Calculated properties

According to r²SCAN, cubic Rb$_{2}$ScAgCl$_{6}$ (No. 225) has a volume of the conventional unit cell of 1111 Å³, a number of formula units Z of 4 and a volume per atom of 27.78 Å³.

According to r²SCAN+D3(BJ), Ga4As3P (Cm) has a volume of the conventional unit cell of 351.7 Å³, a number of formula units Z of 2 and a volume per atom of 21.98 Å³.